DFT results

With r2SCAN+rVV10, we obtain for a (110)-oriented rocksalt LaSe surface (outermost layer LaSe, subsurface LaSe) a work function φ of 2.35 eV.

With r2SCAN+U, we obtain for AgF6NiZn (#15) a C44 of 31.0 GPa, a C55 of 29.5 GPa, a C66 of 30.2 GPa, a C15 of 10.9 GPa, a C25 of -0.9 GPa and a C35 of 9.1 GPa.